Al3P2Sb (#156) by DFT (PBEsol) → unit cell volume 138.9 Å³, number of formula units Z 1
HfCu4Zn (#216) by PET-OMat-S (machine-learned potential) → cell volume V 329.2 Å³, number of formula units Z 4